DFT results

Q: What does r2SCANh give for Li<sub>2</sub>HgSiSe<sub>3</sub>Te (P1) (P1 order with 67% unlike pairs) (remark: doubtful: it includes the strain energy of another functional's geometry)?
A: The energy relative to the Cm order is -7.910 meV/atom.